First-principles data

| crystal | symmetry | theory | result |
|---|---|---|---|
| Zr2AlN | R-3m | GGA-PBEsol | unit-cell volume (hexagonal axes, 12 atoms) 193.1 Å³ |
| trigonal Al6NP4As | P3m1, No. 156 | HSEsol | unit-cell volume 225.5 Å³; number of atoms in the cell 12 |
| Zr3O3N2 | Cmcm | HSE06 | unit-cell volume 454.1 Å³; number of formula units Z 4; volume per atom 14.19 Å³ |
| GePbN2O | Cm | LAK | unit-cell volume 175.6 Å³; number of atoms in the cell 10; volume per atom 17.56 Å³ |
| orthorhombic Ni2CoFeB2 | Fmm2, No. 42 | GGA-PBE | unit-cell volume 212.3 Å³; number of formula units Z 4; volume per atom 8.847 Å³ |
| orthorhombic Au2BaSiSe4 | I222, No. 23 | GGA-PBEsol | unit-cell volume (Z = 2) 421.4 Å³ |
| ZrVSe3Te | P3m1 | rVV10 | unit-cell volume (Z = 1) 149.9 Å³; volume per atom 24.98 Å³ |
| tetragonal CdNaOF | P4/mmm, No. 123 | r2SCAN+rVV10 | unit-cell volume 150.2 Å³; number of atoms in the cell 12 |
| trigonal Al2FeV4O | P-3m1, No. 164 | GAM | unit-cell volume 97.92 Å³; number of formula units Z 1 |
| trigonal Hf2ScN3 | P-3m1, No. 164 | revTPSS | unit-cell volume (Z = 1) 68.88 Å³; volume per atom 11.48 Å³ |
| tetragonal Si2ON2 | P4_2/m, No. 84 | r²SCAN | unit-cell volume (10 atoms) 135.5 Å³; volume per atom 13.55 Å³ |
| monoclinic ZnMg3CdS2Te3 | Cm, No. 8 | PET-OMAD-S+D3(BJ) (machine-learned potential) | unit-cell volume 536.9 Å³; number of formula units Z 2 |
| bixbyite In2O3 | - | HSE06 | unit-cell volume 1042 Å³; number of atoms in the cell 80; volume per atom 13.03 Å³ |
| rhombohedral NbAlO2 | R-3m, No. 166 | GGA-PBEsol | unit-cell volume (hexagonal axes) 125.4 Å³; number of atoms in the cell 12 |
| tetragonal ZnPtBaGe2 | I-4m2, No. 119 | PET-OMAD-S (machine-learned potential) | unit-cell volume 207.9 Å³; number of formula units Z 2 |
| Sr2Sb2O7 | Fd-3m | HSEsol | unit-cell volume (88 atoms) 1151 Å³ |
| orthorhombic FeBa2O3 | Immm, No. 71 | r2SCAN+rVV10 | unit-cell volume (Z = 2) 207.0 Å³ |
| rhombohedral Ni2Te3 | R-3, No. 148 | GGA-PBEsol | unit-cell volume (hexagonal axes, Z = 6) 610.8 Å³ |
| SrPb2SnO | P4/mmm | r²SCAN | unit-cell volume 128.9 Å³; number of atoms in the cell 5; volume per atom 25.77 Å³ |
| trigonal Ni2CaAs2 | P-3m1, No. 164 | r²SCAN | unit-cell volume (5 atoms) 89.30 Å³ |
| triclinic Ni16RhIrTa4 | P-1, No. 2 | r²SCAN | unit-cell volume (22 atoms) 263.4 Å³ |
| orthorhombic PtLaGe2 | Cmcm, No. 63 | r²SCAN | unit-cell volume 339.0 Å³; number of formula units Z 4 |
| CuSiO3·H2O dioptase | - | r2SCAN+rVV10 | unit-cell volume (hexagonal axes) 1413 Å³; number of atoms in the cell 144 |
| orthorhombic Cu2Mg2Sr | Fmmm, No. 69 | HSE06 | unit-cell volume 457.8 Å³; number of formula units Z 4; volume per atom 22.89 Å³ |
| quaternary Heusler AlCrVTi | - | r²SCAN | unit-cell volume 241.9 Å³; number of atoms in the cell 16; volume per atom 15.12 Å³ |
| LiCu4Mg10In5Te20 | I-4 | r2SCAN+rVV10 | unit-cell volume 2548 Å³; number of atoms in the cell 80; volume per atom 31.85 Å³ |
| hexagonal ReBaO3 | P6_3/mmc, No. 194 | GGA-PBE | unit-cell volume (10 atoms) 156.0 Å³ |
| NaPbScF6 | C2/c | r²SCAN | unit-cell volume 510.8 Å³; number of formula units Z 4; volume per atom 14.19 Å³ |
| Ga3AlPSb3 | Cm | PET-OMat-S (machine-learned potential) | unit-cell volume 440.6 Å³; number of formula units Z 2 |
| rhombohedral Cd2SeTe | R3m, No. 160 | GGA-PBEsol | unit-cell volume (hexagonal axes) 370.3 Å³; number of formula units Z 3 |
| rhombohedral GaScN2 | R3m, No. 160 | r2SCAN+rVV10 | unit-cell volume (hexagonal axes) 155.1 Å³; number of atoms in the cell 12 |
| hexagonal InZr2 | P6_3/mmc, No. 194 | r²SCAN | unit-cell volume (Z = 2) 134.2 Å³; volume per atom 22.37 Å³ |